Crystal & Space group & Theory & r2SCAN+SOC band gap [eV] \\
\hline
Li$_2$SrPbSb$_2$ & P-3m1, #164 & r2SCAN with spin–orbit coupling & 0.19 \\
K$_2$HF & R-3m, #166 & r2SCAN with spin–orbit coupling & 4.04 \\
AgBiCdF$_6$ & P-6, #174 & r2SCAN with spin–orbit coupling & 3.12 \\
LaAgPF & P4/nmm, #129 & r2SCAN with spin–orbit coupling & 0.22 \\
K4PbF6 & R-3c & r2SCAN with spin–orbit coupling & 4.69 \\
Na$_2$BaPa$_2$O$_7$ & I4/mmm, #139 & r2SCAN with spin–orbit coupling & 3.03 \\
Na$_6$Be$_8$O$_{11}$ & P-1, #2 & r2SCAN with spin–orbit coupling & 4.30 \\
C$_{28}$H$_{32}$NiP$_2$S$_2$ & P-1, #2 & r2SCAN with spin–orbit coupling & 2.07 \\
Rb$_2$Th(SH)$_2$S$_2$ & C2/m, #12 & r2SCAN with spin–orbit coupling & 2.92 \\
Ba3CrN4 & Pnma & r2SCAN with spin–orbit coupling & 1.91 \\
Sc$_3$SbO$_7$ & Cmcm, #63 & r2SCAN with spin–orbit coupling & 3.95 \\
LiInAs2O7 & C2 & r2SCAN with spin–orbit coupling & 3.55 \\
Zn$_3$Al$_2$S$_6$ & R3, #146 & r2SCAN with spin–orbit coupling & 3.16 \\